Simulation summary

ordered CaNi2Sn1.5Ge0.5 in P-4m2, No. 115 / DFT (r2SCAN) / energy of formation: -0.4 eV per atom
Zr3Se2SH3Cl3 in Cm, No. 8 / DFT (r2SCAN) (remark: doubtful: it includes the strain energy of another functional's geometry) / energy of formation: -1.5 eV per atom
ordered Mg0.25Zn0.75CN2 in R-3m, No. 166 / hybrid DFT (HSE06) / energy of formation: -0.2 eV per atom
La2PdPt4Zn3 in P-4m2, No. 115 / DFT (r2SCAN) / energy of formation: -0.9 eV per atom